[DFT-r2SCAN] Ti₆Ga₂O [Fm-3m], (111) slab, top layer O, then Ti₃Ga and, on the other side, top layer Ti₃Ga, then Ti₃Ga: mean surface energy = 1.89 J/m², mean tensile surface stress averaged over directions = 1.0 N/m
[r2SCAN+rVV10] CdZnTeSe [R3m], (01-18) surface, ending in ZnTe over CdSe and, on the other side, ending in CdSe over ZnTe: mean surface energy = 0.46 J/m², mean tensile surface stress averaged over directions = 0.3 N/m
[DFT-r2SCAN] Y6P5Se [C2/m], (010) surface, ending in Y2PSe over Y2P2 and, on the other side, ending in Y2P2 over Y2P2: mean surface energy = 1.47 J/m², mean tensile surface stress averaged over directions = 1.0 N/m
[DFT-r2SCAN] Sc₅Te₃ [P6₃/mcm], (0001) slab, top layer Sc₃Te₃, then 2 Sc and, on the other side, top layer 2 Sc, then Sc₃Te₃: mean surface energy = 0.73 J/m², mean tensile surface stress averaged over directions = 1.3 N/m